Task: estimate the SG4 result for ZrRuCuZn (Pmmm).
Answer: formation energy -0.2 eV per atom

Task: estimate the ensemble Monte Carlo (on r2SCAN's valleys corrected by HSE06, with an input set by hand) result for Sr3Ga2P4 (C2/c) (bands: hse06, direction: fastest, kelvin: 600, field: 100, length: 50, height: 1.0) (remark: with an input chosen by hand, with couplings borrowed from higher states).
Answer: maximum drift velocity of electrons at 600 K 0.626 10⁷ cm/s, field at which electrons reach 90% of their maximum velocity at 600 K 140 kV/cm, fall of the electrons' velocity between the field of its maximum and twice that field at 600 K 17 %, drift velocity of electrons at 100 kV/cm and 600 K 0.47 10⁷ cm/s, mean energy of electrons at 100 kV/cm and 600 K 0.124 eV and mean velocity of electrons over their first 50 nm at 100 kV/cm and 600 K 0.46 10⁷ cm/s